compound & space group & functional & remark & magnetic moment [μB/formula unit] \\
\hline
Ag$_{2}$WO$_{4}$ & P1, triclinic & r²SCAN & - & 0.00 \\
Y2WO6 & P2/c & r²SCAN & - & 0.00 \\
NaLi$_{4}$CuCo$_{3}$Si$_{3}$O$_{12}$ & Pc, monoclinic & r²SCAN+U & - & 0.00 \\
Y$_{3}$Bi$_{5}$Se$_{12}$ & Pm, monoclinic & r²SCAN & - & 0.00 \\
antiperovskite Ca$_{3}$PbO & Pm$\bar{3}$m, cubic & r²SCAN+rVV10 & - & 0.00 \\
Cu4SiS4 & I-42m & HSE06 & - & 0.00 \\
2H-PbI$_{2}$ & - & rev-vdW-DF2 & - & 0.00 \\
MgZn2Be2Te5 & P-4m2 & SCAN & - & 0.00 \\
Li$_{2}$HgSiSe$_{4}$ & I$\bar{4}$2m, tetragonal & r²SCAN & - & 0.00 \\
ScVO3 & Ibca & r²SCAN+U & the magnetic order is undecided & 2.0 \\
BaMn2Cr2F12 & Pn-3m & r²SCAN & - & 16.00 \\
CoNi$_{2}$Ga & P4/mmm, tetragonal & TM & - & 2.07 \\
Mn$_{5}$Sn$_{6}$ & Immm, orthorhombic & TASK & not the ground state & 18.96 \\
Tb2B2C3 & Cmmm & GGA-PBEsol & another spin order may be lower & 12.01 \\
SrLa$_{2}$Rh$_{4}$As$_{4}$ & Pmmm, orthorhombic & r²SCAN & - & 0.00 \\
CoCu & R-3m & r²SCAN & other calculations of this phase find no net moment & 1.81 \\